r2SCAN+rVV10 gives P63/mmc Zr2InN(0001) on Pnma SrSnO3(010), fit 2 (remark: this method failed a lab check: work of separation) an ideal work of separation of 4.14 J/m2.